First-principles data

compound	symmetry	system	theory	longitudinal stress in uniaxial tension (+) or compression (−) [GPa]
In4AlN4As	R3m, no. 160	+2.4% uniaxial strain along [0001], other dimensions held	PBEsol	3.436